Calculated properties

Task: estimate the r2SCAN+rVV10 result for Ca2FeO2F2 (space group I4/mmm, #139).
Answer: unit cell volume (14 atoms) 176.6 Å³ and volume per atom 12.62 Å³